Simulation summary

At the r2SCAN level, K2O2Sn in P212121, orthorhombic shows a largest phonon frequency in the Brillouin zone of 624 1/cm, a highest LO phonon frequency at Γ of 624 1/cm, an average phonon wavenumber of 216 1/cm, a TD derived from the average phonon frequency of 415 K, a largest gap in the phonon spectrum of 80 1/cm and a zero-point energy correction of 40.2 meV/atom.
According to PBE0-1/3, Cd2MgS4Zn in Pm, monoclinic has a calculated electronic band gap of 4.16 eV.
At the HSE06 with spin–orbit coupling level, electrons in CuSbS3 in R-3 shows an absolute Seebeck coefficient S(T = 300 K) at doping level N = 1e+18 cm⁻³ of -276 μV K⁻¹, an absolute Seebeck coefficient S(T = 300 K) at doping level N = 1e+19 cm⁻³ of -134 μV K⁻¹, an absolute Seebeck coefficient S(T = 300 K) at doping level N = 1e+20 cm⁻³ of -86 μV K⁻¹ and an absolute Seebeck coefficient S(T = 300 K) at doping level N = 1e+21 cm⁻³ of -22 μV K⁻¹.
At the HSE06 level, Cl6HgNpRb2 in R-3, rhombohedral shows a calculated electronic band gap of 2.14 eV.
According to r2SCAN+rVV10, BiCl6TlZn in P-31c, trigonal has a magnitude of e²qQ/h at the Cl site of 17.8 MHz and a highest nuclear quadrupole resonance frequency of chlorine of 9.22 MHz.
According to PBEsol, Ta3W2Co in P4/mmm has an incompressibility of 254 GPa.
At the PBEsol level, Cl6CsGeTl in P312, trigonal shows an incompressibility of 14 GPa.
At the r2SCAN level, NiSe2Te in R-3m, rhombohedral shows a second-order elastic constant C11 of 80.2 GPa, a second-order elastic constant C12 of 65.7 GPa, a second-order elastic constant C13 of 44.0 GPa, a second-order elastic constant C33 of 178 GPa, a second-order elastic constant C44 of 5.1 GPa and a second-order elastic constant C14 of 3.5 GPa.
According to r2SCAN+rVV10, C10H10F3NO7 in P-1, triclinic has an electron effective mass for density of states calculations of 15 m₀, an effective density of states in the conduction band at 300 K of 1.4e+21 per cm³, an energy difference between the first and second conduction bands of 0.00 eV, an effective mass of a hole (m*h) of 18 m₀, a density-of-states mass md* for holes of 14 m₀ and a 300 K effective density of valence-band states NV of 1.3e+21 per cm³.
At the r2SCAN+rVV10 level, K2O7Tl12 in P-3, trigonal shows an average volume of potassium atoms by Bader partitioning of 19.8 Å3, an average volume of thallium atoms by Bader partitioning of 28.6 Å3 and an average volume of oxygen atoms by Bader partitioning of 13.5 Å3.
According to HSE06, Cl12Cs4MnSb in P4/mmm, tetragonal has a calculated energy gap including spin-orbit interaction of 0.92 eV.
At the r2SCAN level, GaPu2Rh3 in R-3m, rhombohedral shows a density of electronic states at εF of 0.75 per eV per atom.
According to r2SCAN and r2SCAN+rVV10, AlGaTe4Zn in I-4, tetragonal has a largest linear electro-optic coefficient of 4.76 pm/V, a max. electro-optic FOM (n³r) of 111 pm/V and a largest n³r divided by the dielectric constant along the field of 10.5 pm/V.
According to r2SCAN+rVV10, C15H18N2O4S in P-1 has an electric field gradient (EFG) Vzz at sulfur nuclei of 18.0 ×10²¹ V/m², an electric field gradient asymmetry η at the sulfur nucleus of 0.85, a magnitude of e²qQ/h at the S site of 30.2 MHz and a highest nuclear quadrupole resonance frequency of sulfur of 16.8 MHz.
At the r2SCAN level, Pd2Pt8Ta in C2/m, monoclinic shows a calculated electronic band gap of 0.00 eV.
According to rVV10, Mo2O2Br7Cl in P1 has a G_VRH of 10.71 GPa, a Young's modulus (Voigt–Reuss–Hill average) of 27.32 GPa, a highest Gamma-point phonon wavenumber of the calculated cell of 901.5 1/cm, an alloy formation enthalpy from the I4 parent compounds MoOCl4 and MoOBr4 of 1.170 meV/atom and a VRH Poisson's ratio of 0.275.
According to r2SCAN, Ni2PuSi2 in I4/mmm, tetragonal has an abs. cross section per particle volume (small sphere in water, 400–700 nm) of 19 μm²/μm³ and an abs. cross section per particle volume (small sphere in water, 700–1350 nm) of 6.7 μm²/μm³.
At the r2SCAN+D4+SOC level, the (11-20) surface of AgAuK2Te2 in P-6m2, hexagonal (9.4 Å thin film) shows an E_vac − E_CBM of 2.53 eV.
According to r2SCAN, Hf4Rh3Ti in Pmmm, orthorhombic has an average volume of hafnium atoms by Bader partitioning of 15.2 Å3, an average volume of titanium atoms by Bader partitioning of 13.6 Å3 and an average volume of rhodium atoms by Bader partitioning of 22.4 Å3.
At the r2SCAN level, C3Si3Ti2V4 in C2/c, monoclinic shows a resistivity × MFP, worst axis of 38.8 ×10⁻¹⁶ Ω m².
According to r2SCAN, SrSnSiO5 in C2/c has a clamped-ion dielectric permittivity ε(∞) of 3.22, a lattice contribution to the permittivity ε_latt of 8.89, an optical index n of 1.79, a n_max − n_min of 0.046, a reflectance R (hν < Eg) of 0.081 and an electronic contribution to the polarizability of 10.5 Å³ per formula unit.
At the PET-OMAD-S (machine-learned potential) level, CdS5SeZn5 in P3m1, trigonal shows a G_VRH of 28.93 GPa, a Young's modulus (Voigt–Reuss–Hill average) of 76.30 GPa, a C11 of 109.3 GPa, a C12 of 53.03 GPa, a C13 of 43.12 GPa and a C33 of 135.5 GPa.
According to r2SCAN, Cu4MgSr2Zn3 in P-4m2, tetragonal has a ħω_p of 5.31 eV, a r.m.s. Fermi speed of 6.66 ×10⁵ m/s, an interconnect figure of merit ρλ of 12.9 ×10⁻¹⁶ Ω m², a lowest Drude plasma frequency of 4.87 eV, a largest intraband plasma frequency of 5.52 eV and a resistivity–mean free path product along the best axis of 11.6 ×10⁻¹⁶ Ω m².
According to r2SCAN, InO2Tl in R-3m, rhombohedral has a mh* (ab plane) of 0.88 m₀ and a hole effective mass along the c axis of 0.49 m₀.
According to the study of a defect (r2SCAN, against HSE06's band edges), titanium-site iridium in LN-type O3TiZn has an E_f(defect) at EF = (EV + EC)/2 for the most favorable chemical potentials of 1.07 eV.
At the r2SCAN+rVV10 level, Bi3K5Sn in P21/c, monoclinic shows an average volume of potassium atoms by Bader partitioning of 25.9 Å3, an average volume of tin atoms by Bader partitioning of 32.3 Å3 and an average volume of bismuth atoms by Bader partitioning of 65.2 Å3.
At the LDA level, HgPb4SSe4 in R3m, rhombohedral shows a calculated direct gap Eg,dir of 0.679 eV.
At the r2SCAN level, Cd2O6SbSc in R3, rhombohedral shows an occupation n_4d per Cd atom of 9.9, a cadmium 4d band centre (filled states only, valence band top at zero) of -6.36 eV, an occupation n_3d per Sc atom of 1.2, a scandium 3d band centre (filled states only, valence band top at zero) of -2.83 eV, an occupation n_5s per Sb atom of 0.7 and an antimony 5s band centre (filled states only, valence band top at zero) of -7.73 eV.
According to r2SCAN, the (001) surface of BiO11Sr2V3 in P-1, triclinic (O termination above O and SrBiO, from the bulk band edges) has an E_vac − E_CBM of 3.42 eV.
According to r2SCAN, MnPdRhSn in I-4m2, tetragonal has a total DOS at the Fermi energy calculated with SOC of 0.36 per eV per atom.
According to HSE06, tetragonal Al2S3 has a net spin moment of 0.00 Bohr magnetons per atom.
At the r2SCAN+rVV10 level, Li3PaTe6Ti2 in C2/m, monoclinic shows a total DOS at the Fermi energy calculated with SOC of 0.08 per eV per atom.